Computed values

monoclinic Pd2PtSn4 [C2/m, #12]; DFT-r2SCAN; convex hull distance ΔE_hull 52 meV per atom; E_coh 4.27 eV atom⁻¹; electronic density of states at the Fermi level N(EF) 0.37 per eV per atom; unrenormalised electronic heat capacity coefficient 6.09 mJ/(mol K²); density 9.84 g/cm3; formation energy with SOC -0.410 eV atom⁻¹
tetragonal In2PBi [I-42d, #122]; PET-OMAD-S (machine-learned potential); lowest zone-centre optic mode frequency (negative when imaginary) 29.76 cm^-1; directionally averaged linear coefficient of thermal expansion (CTE) at 300 K 9.196 ×10⁻⁶ K⁻¹; Grüneisen parameter at 300 K 0.983; constant-pressure heat capacity at 300 K 95.36 J/(mol K); standard entropy at 298.15 K 169.48 J/(mol K)